Simulation summary

We ran RPA@r2SCAN on NbS in P63/mmc (started as wurtzite) (remark: doubtful: it includes the strain energy of another functional's geometry) and found that its energy relative to the NiAs type structure is 577.0 meV/atom.